Simulation summary

PBEsol+DMFT gives TaNbW2C2 [Pm] a Sommerfeld constant of 5.790 mJ/(mol K²).

PBEsol+DMFT gives HfVO4 [I41md] a Sommerfeld constant of 62.82 mJ/(mol K²).

PBEsol+DMFT predicts that Ta4Mo [R-3m] has a Sommerfeld constant of 14.495 mJ/(mol K²).

PBEsol+DMFT gives CuPdAs [F-43m] a Sommerfeld constant of 3.627 mJ/(mol K²).